Formula & Symmetry & Functional & Remark & Result \\
\hline
PoAl$_2$S$_4$ & I4/m & rVV10+SOC & - & c$_{44}$ 16.89 GPa; Poisson's ratio ν$_H$ in the Hill approximation 0.184; longitudinal wave velocity of the polycrystalline aggregate 3.632 km s⁻¹; aggregate shear-wave velocity V$_S$ 2.261 km s⁻¹; θ$_D$ from the mean sound velocity 254.3 K \\
BiBr$_2$I & C2/m & MACE-MPA-0+D3(BJ) (machine-learned potential) & without LO-TO splitting & top zone-centre optical mode 164 cm-1 \\
Cu$_2$SnTe$_3$(010) [Imm2]/Dy$_2$O$_3$(110) [Ia$\bar{3}$] interface & - & r2SCAN+rVV10 with HSE06 band edges & this method failed a lab check: a barrier's change between two metals on one substrate; 4f levels left out & Schottky barrier to the conduction band 2.86 eV; Schottky barrier to the valence band 2.63 eV \\
amorphous Sb$_{23}$Ge$_9$In$_5$Se$_{63}$ & - & r2SCAN+rVV10 & a learned potential made the glass & material density 4.953 g cm⁻³; Young's modulus E 18.568 GPa; mean coordination 2.717; bond length averaged over all bonds 2.573 Å; formation energy per atom (E$_{form}$) -0.242 eV atom⁻¹ \\